Simulation summary

compound; symmetry; functional; result
orthorhombic ordered Mg0.5Cd0.5S0.5Se0.5; Pmm2; PET-OMat-S (machine-learned potential); unit-cell volume (4 atoms) 105.6 Å³
triclinic La3Ni2Au2; P-1; HSE; "volume of the unit cell (7 atoms) 168.5 Å³; volume per atom 24.08 Å³"